DFT results

C12H14N2O (P21) | r²SCAN+rVV10 | elastic constant (C44): 7.4 GPa | elastic constant (C55): 5.1 GPa | elastic constant (C66): 6.1 GPa | elastic constant (C15): -0.5 GPa | elastic constant (C25): -1.4 GPa | elastic constant (C35): 2.5 GPa
NbAsO4 (P-1) | r2SCAN | elastic constant (C24): -6.8 GPa | elastic constant (C25): -0.7 GPa | elastic constant (C26): -0.1 GPa | elastic constant (C34): 7.9 GPa | elastic constant (C35): 7.4 GPa | elastic constant (C36): -0.9 GPa
CaAsO3 (P-1) | r2SCAN | elastic constant (C11): 99.4 GPa | elastic constant (C12): 30.5 GPa | elastic constant (C13): 38.8 GPa | elastic constant (C22): 123 GPa | elastic constant (C23): 37.4 GPa | elastic constant (C33): 114 GPa
LaNi9Si4 (I4/mcm) | r2SCAN | elastic constant (C11): 277 GPa | elastic constant (C12): 178 GPa | elastic constant (C13): 126 GPa | elastic constant (C33): 323 GPa | elastic constant (C44): 63.9 GPa | elastic constant (C66): 82.3 GPa
Na6P4O10·4H2O (P-1) | r2SCAN | elastic constant (C45): 0.8 GPa | elastic constant (C46): 0.6 GPa | elastic constant (C56): 1.4 GPa
ScRhIn5 (P4/mmm) | r2SCAN | elastic constant (C11): 142 GPa | elastic constant (C12): 43.3 GPa | elastic constant (C13): 61.5 GPa | elastic constant (C33): 131 GPa | elastic constant (C44): 33.2 GPa | elastic constant (C66): 30.1 GPa
AuGeF6 (P-1) | r²SCAN+rVV10 | elastic constant (C44): 22.1 GPa | elastic constant (C55): 31.5 GPa | elastic constant (C66): 15.2 GPa | elastic constant (C14): -15.6 GPa | elastic constant (C15): 9.7 GPa | elastic constant (C16): -0.6 GPa
BaCuAl2 (Cmcm) | r2SCAN | elastic constant (C11): 117 GPa | elastic constant (C12): 26.9 GPa | elastic constant (C13): 28.4 GPa | elastic constant (C22): 75.1 GPa | elastic constant (C23): 25.8 GPa | elastic constant (C33): 101 GPa